Within r2SCAN, the V-Pd-Cu compound VPd<sub>4</sub>Cu (Pmmm, #47) is found to have a net magnetization of 0.00 μ_B/atom.
Within HSE06, the Ni2W(CN)8 (112) surface (I4/mcm) (terminated by C2N2 over Ni2W2, from the bulk band edges) is found to have a CBM depth below vacuum of 2.57 eV.
C<sub>16</sub>H<sub>28</sub>N<sub>6</sub>O<sub>18</sub>P<sub>4</sub>Zn<sub>2</sub> (P-1, #2) was studied in r2SCAN+rVV10, where its E<sub>hull</sub> equals 198 meV/atom, its cohesive energy equals 4.65 eV/atom and its theoretical density equals 2.07 g/cm³.
Within MACE-MPA-0 (machine-learned potential), V2Mn (I4/mmm) (remark: without LO-TO splitting) is found to have a highest optical phonon frequency at Γ of 322 cm⁻¹.
Within r2SCAN, the calcium magnesium sulfide CaMgS<sub>2</sub> (Cmcm, #63) is found to have an absolute value of eQV_zz/h at the magnesium nucleus of 7.40 MHz and a highest pure quadrupole resonance frequency of magnesium of 2.22 MHz.
CsScMnI6 (P312) (+3% biaxial strain in the (0001) plane, other dimensions held) was studied in WC, where its net magnetization equals 0.56 μ_B/atom.
Mg<sub>3</sub>SeS<sub>2</sub> (Immm, #71) was studied in r2SCAN, where its elastic stiffness constant C<sub>11</sub> equals 148 GPa, its elastic stiffness constant C<sub>12</sub> equals 41.4 GPa, its elastic stiffness constant C<sub>13</sub> equals 34.7 GPa, its elastic stiffness constant C<sub>22</sub> equals 140 GPa, its elastic stiffness constant C<sub>23</sub> equals 41.6 GPa and its elastic stiffness constant C<sub>33</sub> equals 147 GPa.
MnGa<sub>2</sub>SeS<sub>3</sub> (P1, #1) was studied in r2SCAN and HSE06, where its electronic part of the relative permittivity (ε<sub>el</sub>) equals 5.36, its lattice contribution to the static dielectric constant equals 2.97, its optical refractive index equals 2.32, its birefringence equals 0.029, its reflectance R (hν < E<sub>g</sub>) equals 0.157 and its α<sub>el</sub> equals 22.5 Å³ per formula unit.